Simulation summary

We ran r2SCAN with HSE06 band edges on a H interstitial in Rh2ZnO4 spinel and found that its (+/0) level relative to the valence band maximum is 1.93 eV, its donor ionization energy (+/0) is 0.97 eV, its acceptor ionization energy (0/-) is 2.14 eV and its (0/-) level's depth below the conduction band minimum is 0.77 eV. When an Y self-interstitial in orthorhombic perovskite ScYO3 is calculated with HSE06, the (3+/2+) level relative to the valence band maximum is 4.27 eV, the (3+/2+) level's depth below the conduction band minimum is 2.06 eV, the (2+/+) level relative to the valence band maximum is 4.78 eV, the (2+/+) level's depth below the conduction band minimum is 1.55 eV, the (+/-) level relative to the valence band maximum is 5.17 eV and the (+/-) level's depth below the conduction band minimum is 1.16 eV.